PbZrS3 in Pnma, valence-band holes / r²SCAN with spin–orbit coupling / Seebeck coefficient at 300 K (doping 1e+18 per cm³) 566 μV/K / Seebeck coefficient at 300 K (doping 1e+19 per cm³) 369 μV/K / Seebeck coefficient at 300 K (doping 1e+20 per cm³) 187 μV/K / Seebeck coefficient at 300 K (doping 1e+21 per cm³) 46 μV/K
MgCdS2 in Cm, valence-band holes / r²SCAN with spin–orbit coupling / Seebeck coefficient at 300 K (doping 1e+18 per cm³) 564 μV/K / Seebeck coefficient at 300 K (doping 1e+19 per cm³) 368 μV/K / Seebeck coefficient at 300 K (doping 1e+20 per cm³) 196 μV/K / Seebeck coefficient at 300 K (doping 1e+21 per cm³) 93 μV/K
InAl2N3 in Cc, valence-band holes / r²SCAN with spin–orbit coupling / Seebeck coefficient at 300 K (doping 1e+18 per cm³) 664 μV/K / Seebeck coefficient at 300 K (doping 1e+19 per cm³) 466 μV/K / Seebeck coefficient at 300 K (doping 1e+20 per cm³) 272 μV/K / Seebeck coefficient at 300 K (doping 1e+21 per cm³) 103 μV/K
Nb2O3 in C2/c, electrons / r²SCAN with spin–orbit coupling (remark: The undoped crystal's own electrons and holes change the coefficient by 10 μV/K or more up to 10²¹ per cm³ at 300 K, up to 10²¹ at 600 K and up to 10²¹ at 900 K, and the second set's often at heavier doping and lower temperature too. Those values, of which some even have their sign reversed, hang on the overlap, and on giving electrons and holes the same relaxation time. r2SCAN can close a real gap. HSE06 gives these bands no gap) / Seebeck coefficient at 300 K (doping 1e+18 per cm³) 2 μV/K / Seebeck coefficient at 300 K (doping 1e+19 per cm³) 2 μV/K / Seebeck coefficient at 300 K (doping 1e+20 per cm³) 2 μV/K / Seebeck coefficient at 300 K (doping 1e+21 per cm³) 2 μV/K